{"formula": "CsCl-type RhIn", "sg": "Pm-3m", "xc": "r2SCAN", "interband ε2 (0.5 eV)": 17, "interband ε2 (0.75 eV)": 22, "interband ε2 (1 eV)": 19, "interband ε2 (1.25 eV)": 17, "interband ε2 (1.5 eV)": 15, "interband ε2 (2 eV)": 16}